Calculated properties

Li₂Mg₂In in R3m, #160
functional: r2SCAN
heat of formation: -0.21 eV per atom

NaCaBi in Pnma
functional: HSE06+D3
heat of formation: -0.85 eV per atom

In₄S₅ in Pm, #6
functional: HSE06
heat of formation: -0.63 eV per atom

FeInCrF6 in I-4m2
functional: r2SCAN+U
heat of formation: -2.56 eV per atom

CdPo in F-43m
functional: r2SCAN
heat of formation: -0.37 eV per atom

K2CoIO6 in R3
functional: r2SCAN+rVV10
heat of formation: -1.19 eV per atom

ZnBe₂N₂ in I4/mmm, #139
functional: r2SCAN
heat of formation: -0.80 eV per atom

InAsTe₂ in R-3m, #166
functional: r2SCAN+rVV10
heat of formation: -0.10 eV per atom

Pd2AuAgSn in P3m1
functional: PET-MAD-S 1.6 (machine-learned potential)
heat of formation: -0.17 eV per atom

NaInH₄ in Cmcm, #63
functional: r2SCAN+rVV10
heat of formation: -0.03 eV per atom

HfWMoC₃ in P3m1, #156
functional: PET-OMAD-S (machine-learned potential)
heat of formation: -0.28 eV per atom

Ti₂VCN₂ in I4mm, #107
functional: PBEsol
heat of formation: -1.37 eV per atom